First-principles data

formula & space group & functional & ionisation energy I of the free-standing layer [eV] & monolayer electron affinity [eV] & layer thickness between outermost atomic planes [angstrom] & bulk layer spacing d [angstrom] & shortest interlayer contact distance d$_{min}$ [angstrom] \\
\hline
PtSnS$_4$ & P2/m & r²SCAN+rVV10 & 6.40 & 4.96 & 2.81 & 5.59 & 3.48 \\